{"formula": "Pd4Pt5Cu intermetallic", "sg": "P4/mmm", "xc": "r2SCAN", "n(Pd 4d) per atom summed over filled states": 9.2, "EF-referenced center of mass of the occupied Pd 4d partial DOS [eV]": -2.81, "n(Pt 5d) per atom summed over filled states": 9.0, "EF-referenced center of mass of the occupied Pt 5d partial DOS [eV]": -3.12, "n(Cu 3d) per atom summed over filled states": 9.7, "EF-referenced center of mass of the occupied Cu 3d partial DOS [eV]": -2.42}
{"formula": "NaMgPuCl6 (sodium magnesium plutonium chloride)", "sg": "P-31c", "xc": "r2SCAN+rVV10", "magnetic moment [μB per atom]": 0.56}
{"formula": "YZnPO", "sg": "R-3m", "xc": "r2SCAN", "n(O 2p) per atom summed over filled states": 4.9, "occupied O 2p band centre relative to the VBM [eV]": -4.46}
{"formula": "chalcopyrite copper gallium diselenide", "xc": "HSE06", "calculated direct band gap [eV]": 1.35, "calculated band gap including spin-orbit coupling [eV]": 1.32, "experimental value": "band gap 1.67 eV (chalcopyrite, direct), band gap 1.7 eV (chalcopyrite)"}
{"formula": "Ag3HfTe4 (silver hafnium telluride)", "sg": "P-43m", "xc": "r2SCAN+rVV10", "shortest Ag–Te distance [Å]": 2.76, "shortest Hf–Te distance [Å]": 2.79}
{"formula": "YTaN2 (yttrium tantalum nitride)", "sg": "R-3m", "case": "lutetium dopant on an yttrium site, substitution level 1/7", "xc": "SevenNet-0 (machine-learned potential)", "ΔE_sub [eV]": -0.35}
{"formula": "lanthanum disilicate (La2Si2O7)", "sg": "P1", "case": "magnesium dopant on a lanthanum site, at (0.06, 0.53, 0.48), Wyckoff 1a", "xc": "r2SCAN with HSE06 band edges", "remark": "further charges may be stable", "PL FWHM (300 K, electron capture, initial charge 0) [eV]": 0.80}
{"formula": "Sc2CrVO6 (scandium chromium vanadium oxide)", "sg": "R3", "xc": "HSE06", "calculated electronic band gap [eV]": 3.18}
{"formula": "MoMnFeZn intermetallic", "sg": "F-43m", "xc": "MACE-MPA-0 (machine-learned potential)", "V/N [Å³/atom]": 13.1}
{"formula": "ErRh2PtB (erbium rhodium platinum boride)", "sg": "P4/mmm", "xc": "PBEsol+SOC", "density of states within about 0.2 eV of the Fermi energy [states/eV per atom]": 1.414, "largest single-site spin moment (m_max) [Bohr magnetons]": 2.550, "max. abs. orbital moment on a single atom [Bohr magnetons]": 3.374}
{"formula": "LiScPdGe (lithium scandium palladium germanide)", "sg": "P-43m", "xc": "PET-OMat-S (machine-learned potential)", "V/N [Å³/atom]": 16.6}
{"formula": "ZrNb2Rh5", "sg": "Pbam", "xc": "r2SCAN", "average interband ε₂ between 800 and 2500 nm": 47}
{"formula": "calcium pyroniobate (Ca2Nb2O7)", "sg": "Cmc21", "case": "holes", "xc": "r2SCAN + spin-orbit coupling", "peak relaxation-time-normalized power factor at 300 K [×10¹⁰ W/(m K² s)]": 11, "peak relaxation-time-normalized power factor at 600 K [×10¹⁰ W/(m K² s)]": 17, "peak relaxation-time-normalized power factor at 900 K [×10¹⁰ W/(m K² s)]": 21}
{"formula": "LaScCN2O2", "sg": "P3m1", "xc": "mBEEF", "remark": "doubtful", "orientationally averaged effective hole mass (harmonic average) [m₀]": 1.490}
{"formula": "SmYGeI2", "sg": "P3m1", "xc": "r2SCAN+rVV10", "electron DOS mass mde [m₀]": 1.1, "Nc at 300 K [cm⁻³]": 3e+19, "ΔE to next CB [eV]": 2.47, "hole effective mass [m₀]": 0.98, "density of states effective mass of holes [m₀]": 2.0, "effective density of states at the valence band edge at 300 K [cm⁻³]": 6.9e+19}
{"formula": "YPdCuSi2", "sg": "I-4m2", "xc": "r2SCAN", "TCR at 300 K [% per K]": 0.38, "77 K resistivity [μΩ-cm]": 1.5, "lowest 8 nm nanowire resistivity among the three axes at 300 K [μΩ-cm]": 18, "current-weighted average electron MFP ⟨ℓ⟩ at 300 K [nm]": 12, "Drude momentum relaxation time at 300 K [fs]": 14, "electronic thermal conductivity from the Wiedemann–Franz law at 300 K [W/mK]": 66}